{"formula": "YAB (yttrium aluminum borate)", "xc": "r2SCAN", "Fröhlich coupling constant α for electrons": 6.62, "effective longitudinal optical phonon frequency [meV]": 73}
{"formula": "FeP₂(001) covered by TiO₂(101) [I4₁/amd], lattice match 2", "xc": "r2SCAN+rVV10", "ideal work of separation [J m⁻²]": 1.09, "shortest nearest-neighbour distance across the interface [Å]": 1.66, "interface dipole Δ [eV]": 0.213}